Simulation summary

When a barium vacancy in Ba2N2Zn (space group #139) is calculated with r²SCAN with HSE06 band edges (remark: further charges may be stable), the emission FWHM at room temperature for hole capture in charge state +1 is 0.41 eV.

We ran DFT-HSE06 on GeTa (space group #109) and found that its lowest q = 0 optical phonon frequency ν_opt (minus sign if imaginary) is 87.91 cm^-1.

When Na2O (space group #141) is calculated with N12 (remark: doubtful: the gap is so narrow that the bands may be crossed or inverted), the calculated energy band gap is 0.09 eV.

We ran PET-OMat-S (machine-learned potential) on Co2GaMn (space group #123) (P4/mmm-ordered, unlike-pair fraction 33%) and found that its volume per atom is 11.7 Å³/atom.

When BaYAuSi3 (space group Fmmm) is calculated with DFT-r2SCAN, the DOS at the Fermi level (SOC included) is 0.40 per eV per atom.

When C5H10ClNO (space group #19) is calculated with r²SCAN+rVV10, the mean Bader charge on carbon atoms is 0.42 e, the mean Bader charge on hydrogen atoms is 0.12 e, the mean Bader charge on oxygen atoms is -1.24 e, the mean Bader charge on nitrogen atoms is -1.31 e and the mean Bader charge on chlorine atoms is -0.75 e.

We ran r²SCAN+D3(BJ) on alpha-Cl2Mg and found that its lowest q = 0 optical phonon frequency ν_opt (minus sign if imaginary) is 163.0 cm^-1, its Tr(κL)/3 at room temperature is 7.626 W/m-K, its 300 K lattice thermal conductivity (LTC) transverse to the c axis is 10.68 W/m-K and its κl,avg (300 K, no isotope scattering) is 7.817 W/m-K.

We ran DFT-r2SCAN on Cu2IrO5Sr2 (space group #65) and found that its calculated energy band gap is 0.00 eV.

When PdRh2Si2 (space group #127) is calculated with DFT-r2SCAN, the Rh-4d N(EF) per eV per Rh atom is 0.42, the Pd-4d N(EF) per eV per Pd atom is 0.32 and the Si-3p N(EF) per eV per Si atom is 0.25.

When K2CeHgS4 (space group P2/m) is calculated with r²SCAN+rVV10, the energy above the convex hull is 63 meV atom⁻¹, the cohesive energy per atom is 3.79 eV atom⁻¹, the crystal density is 4.39 g/cm³ and the energy of formation including the spin-orbit interaction is -1.388 eV atom⁻¹.

We ran DFT-r2SCAN on ordered Cs0.5Rb0.5Ag3Te2 (space group #12) (+1.6% axial strain along [001] at fixed cross-section) and found that its CBM effective mass is 0.70 m0.

When F-43m GaP(100) on F-43m AlP(100), fit 2 is calculated with r²SCAN+rVV10, the shortest interatomic distance across the interface is 2.36 Å and the interface dipole is 0.00 eV.

When C13H14Cl2CoN2 (space group Imm2) is calculated with r²SCAN+rVV10, the stiffness coefficient c11 is 23.3 GPa, the stiffness coefficient c12 is 6.4 GPa, the stiffness coefficient c13 is 6.7 GPa, the stiffness coefficient c22 is 43.7 GPa, the stiffness coefficient c23 is 18.2 GPa and the stiffness coefficient c33 is 26.3 GPa.

When Ba2NiRhSi2 (space group #115) is calculated with r²SCAN + spin-orbit coupling, the orbital magnetic moment of rhodium with spins along c is 0.003 μ_B, the Ni orbital moment for magnetization along the a axis is 0.006 μ_B and the Rh orbital moment for magnetization along the a axis is 0.002 μ_B.

We ran DFT-r2SCAN on GaSc4Zn3 (space group #166) and found that its stiffness coefficient c11 is 171 GPa, its stiffness coefficient c12 is 48.5 GPa, its stiffness coefficient c13 is 31.5 GPa, its stiffness coefficient c33 is 187 GPa, its stiffness coefficient c44 is 44.8 GPa and its stiffness coefficient c14 is -24.0 GPa.

When Ga4Ni3RuY2 (space group #115) is calculated with DFT-r2SCAN (remark: metallic, and in good metals electrons carry most of the heat), the bulk-to-shear modulus ratio is 3.09, the longitudinal wave speed cL is 4.92 km/s, the S-wave velocity VS is 2.34 km/s, the average speed of sound is 2.63 km/s, the Debye temperature θD is 308 K and the glass limit of κ_lat is 0.83 W/m-K.

We ran r²SCAN + spin-orbit coupling on holes in the valence band of GeOSe2Sr (space group #19) and found that its thermopower at room temperature for a doping level of 1e+18 cm⁻³ is 510 μV/K, its thermopower at room temperature for a doping level of 1e+19 cm⁻³ is 315 μV/K, its thermopower at room temperature for a doping level of 1e+20 cm⁻³ is 143 μV/K and its thermopower at room temperature for a doping level of 1e+21 cm⁻³ is 50 μV/K.

We ran DFT-r2SCAN on PdCu2Ga8 (space group C2/m) and found that its formation enthalpy is -0.08 eV atom⁻¹.

We ran DFT-r2SCAN on Li2AuSn (space group F-43m) and found that its CIE 1976 lightness is 67, its CIELAB red-green coordinate a* is 49, its CIELAB b* is 14 and its CIE 1976 a,b chroma is 51.

We ran DFT (LDA) on BaBrLuO6 (space group #149) (constrained to the BaLuO6I lattice) and found that its calculated lowest direct bandgap is 0.881 eV.

We ran vdW-DF-C09 on an antimony-on-tellurium substitution (next to 3 Ba, 2 Ca and 1 Sr) in ordered Ba0.5Sr0.25Ca0.25Te (space group #10) (1 of 16 replaced) and found that its total spin magnetic moment of the cell is 0.989 μ_B and its highest spin magnetic moment among all atomic sites is 0.580 μ_B.

We ran DFT-r2SCAN on CrKP2S7 (space group #5) and found that its TN is 12 K, its molecular-field ordering temperature is 21 K, its paramagnetic Curie–Weiss temperature is -25 K, its magnon energy bandwidth is 4.5 meV, its maximum magnon velocity is 2.9 km/s and its lowest magnon propagation speed is 1.0 km/s.

When K2GaB5O10·4H2O (space group #20) is calculated with DFT-r2SCAN, the Ga quadrupolar coupling constant CQ (absolute value) is 7.63 MHz and the highest zero-field quadrupole resonance frequency of the Ga nuclei is 3.86 MHz.

We ran r²SCAN shifted to the HSE06 gap on FrK2O8P2Sc (space group #164) and found that its long-wavelength index of refraction is 1.67, its ε∞ is 2.79, its refractive index at a wavelength of 589 nm is 1.69, its long-wavelength refractive-index anisotropy is 0.013, its Δn at 589 nm is 0.014 and its Abbe number is 61.